Simulation summary

anatase titanium dioxide in I4$_1$/amd, tetragonal, F–Nb defect pair (F$_\text{O}$–Nb$_\text{Ti}$); DFT-HSE06 (remark: shallow levels aren't counted); only stable charge state 2 e
hexagonal germanium dioxide, Si–Si defect pair (Si$_\text{Ge}$–Si$_\text{Ge}$); DFT-HSE06 (remark: shallow levels aren't counted); only stable charge state 0 e